First-principles data

Crystal	Space group	Case	Functional	Computed bandgap energy [eV]	experimental value
Pt3SeS3Te2	P3m1	+2.4% biaxial strain parallel to (0001)	MS-PBEl	0.00	-
bismuth dioxide	C2/c	-	HSE06	2.35	optical gap 2.0 eV (monoclinic, powder, UV-Vis diffuse reflectance)
TlAsTe2	R3m	-	HSE06	0.72	TlAsTe2 (amorphous): optical gap 0.62 eV (300 K)
skutterudite Os4EuSb12	-	-	PBE0	0.82	-